crystal & symmetry & method & result \\
\hline
BeRb2Se2 (010) & Ibam & r2SCAN+rVV10 & E_vac − E_VBM 3.20 eV \\
SrSn(SO4)2 & P-3 & r2SCAN meta-GGA & E_hull 105 meV atom⁻¹; crystal binding energy relative to isolated atoms 4.67 eV per atom; ρ 3.55 g/cm3; energy of formation including the spin-orbit interaction -1.858 eV per atom \\